Calculated properties

crystal & space group & theory & result \\
\hline
Ca2SnSe4 (calcium tin selenide) & No. 65 & r2SCAN+rVV10 & shear modulus of elasticity 25.6 GPa; elastic modulus 63.3 GPa; Poisson's coefficient ν 0.23; crystal density 4.33 g/cm^3; bulk modulus −V(∂P/∂V) 39.3 GPa; universal anisotropy 0.34 \\
TlAt & No. 225 & r2SCAN & bulk modulus B0 16 GPa \\